HSE06 gives LiFeSn2O6 (R3) (spins parallel) a magnetic moment per atom of 0.5 Bohr magnetons per atom.
r2SCAN gives Tm$_{2}$S$_{3}$ (Pnma, no. 62) (remark: 4f moments left out) a magnetic moment per atom of 0.0 Bohr magnetons per atom.
r2SCAN+rVV10 predicts that GdNaFr$_{2}$Cl$_{6}$ (Fm$\bar{3}$m, no. 225) has a magnetic moment per atom of 0.7 Bohr magnetons per atom.
r2SCAN gives Ag$_{3}$LaO$_{6}$ (C2/m, no. 12) a magnetic moment per atom of 0.0 Bohr magnetons per atom.
HSEsol predicts that ordered Cd$_{0.75}$Zn$_{0.25}$Se (P$\bar{4}$3m, no. 215) has a magnetic moment per atom of 0.0 Bohr magnetons per atom.
PBEsol predicts that Co$_{3}$FeSc$_{2}$ (R$\bar{3}$m, no. 166) (remark: doubtful) has a magnetic moment per atom of 0.5 Bohr magnetons per atom.
r2SCAN gives CsLa6Ta11WO40 (P-1) a magnetic moment per atom of 0.0 Bohr magnetons per atom.
r2SCAN+rVV10 predicts that RuInI$_{6}$ (C2, no. 5) has a magnetic moment per atom of 0.1 Bohr magnetons per atom.
r2SCAN+U predicts that TiCrSbO$_{6}$ (P4$_{2}$nm, no. 102) has a magnetic moment per atom of 0.0 Bohr magnetons per atom.
r2SCAN gives NiFe$_{8}$Nb$_{3}$ (R3m, no. 160) a magnetic moment per atom of 1.4 Bohr magnetons per atom.
r2SCAN+U predicts that Li4Cu3MnO8 (R-3m) has a magnetic moment per atom of 0.0 Bohr magnetons per atom.
HSE06 gives YLaO$_{3}$ (Ibca, no. 73) a magnetic moment per atom of 0.0 Bohr magnetons per atom.
r2SCAN+U+rVV10 gives MnCs$_{3}$Br$_{5}$ (I4/mcm, no. 140) (remark: the magnetic order is undecided) a magnetic moment per atom of 0.6 Bohr magnetons per atom.
WC predicts that NiCo$_{2}$Ta (I$\bar{4}$m2, no. 119) (applied [100]–[001] shear of +1.5%) has a magnetic moment per atom of 0.4 Bohr magnetons per atom.
WC predicts that RhCo$_{2}$W (I4/mmm, no. 139) (at 5 GPa) has a magnetic moment per atom of 0.0 Bohr magnetons per atom.
r2SCAN predicts that W$_{2}$V$_{4}$Nb$_{3}$ (P$\bar{3}$m1, no. 164) has a magnetic moment per atom of 0.0 Bohr magnetons per atom.
r2SCAN+U+rVV10 gives BeInVF6 (P1) a magnetic moment per atom of 0.2 Bohr magnetons per atom.
r2SCAN gives ZnRh$_{5}$Ti$_{6}$ (C2/m, no. 12) a magnetic moment per atom of 0.0 Bohr magnetons per atom.
r2SCAN+rVV10 predicts that K2NaUTe4 (P2/m) has a magnetic moment per atom of 0.0 Bohr magnetons per atom.
r2SCAN gives FeCr$_{2}$B$_{2}$ (Immm, no. 71) a magnetic moment per atom of 0.0 Bohr magnetons per atom.
r2SCAN gives Mg2FeGe2 (C2/m) a magnetic moment per atom of 0.0 Bohr magnetons per atom.
HLE17 predicts that Hf2Ir2Co2InGa (P-4m2) (P-4m2 order with 100% unlike pairs) has a magnetic moment per atom of 0.3 Bohr magnetons per atom.
r2SCAN gives Bi$_{2}$O$_{5}$S (P1, no. 1) a magnetic moment per atom of 0.0 Bohr magnetons per atom.
r2SCAN gives Os$_{4}$Zr$_{5}$ (I$\bar{4}$3m, no. 217) a magnetic moment per atom of 0.0 Bohr magnetons per atom.
r2SCAN gives Heusler AlZrPd$_{2}$ (Fm$\bar{3}$m, no. 225) a magnetic moment per atom of 0.0 Bohr magnetons per atom.
r2SCAN predicts that Co$_{4}$ThYB$_{4}$ (P4/mmm, no. 123) has a magnetic moment per atom of 0.0 Bohr magnetons per atom.
r2SCAN+U gives CuGd$_{3}$O$_{6}$ (Ia$\bar{3}$, no. 206) a magnetic moment per atom of 1.9 Bohr magnetons per atom.
r2SCAN+U predicts that UPb$_{2}$F$_{8}$ (I4/mmm, no. 139) has a magnetic moment per atom of 0.2 Bohr magnetons per atom.
r2SCAN gives SnGaSbO$_{6}$ (P4$_{2}$nm, no. 102) a magnetic moment per atom of 0.0 Bohr magnetons per atom.
r2SCAN+rVV10 gives GaBa$_{3}$Te$_{4}$Cl (I4/mcm, no. 140) a magnetic moment per atom of 0.0 Bohr magnetons per atom.
r2SCAN+rVV10 gives SnCu$_{3}$O$_{4}$ (P1, no. 1) a magnetic moment per atom of 0.0 Bohr magnetons per atom.
PBEsol gives Co$_{3}$Fe$_{2}$Ge (P$\bar{3}$m1, no. 164) a magnetic moment per atom of 1.6 Bohr magnetons per atom.